With r2SCAN+U + spin-orbit coupling, we obtain for p-type transport in orthorhombic NiLi2O2 a Seebeck coefficient at 300 K (doping 1e+18 per cm³) of 721 μV/K, a Seebeck coefficient at 300 K (doping 1e+19 per cm³) of 523 μV/K, a Seebeck coefficient at 300 K (doping 1e+20 per cm³) of 328 μV/K and a Seebeck coefficient at 300 K (doping 1e+21 per cm³) of 157 μV/K.

With r2SCAN, we obtain for Al2InN3 (space group I-4m2, #119) (pressurized to 20 GPa) (remark: without LO-TO splitting) a highest zone-center phonon of 816 cm-1.